[PBEsol] Ni2S3 (dinickel trisulfide) in R-3: density of states within about 0.2 eV of the Fermi level = 0.598 states/eV per atom, shear modulus (Hill average) = 40.01 GPa, Young's modulus (Hill average) = 104.7 GPa, elastic constant C11 = 192.2 GPa, elastic constant C12 = 84.52 GPa, elastic constant C13 = 58.82 GPa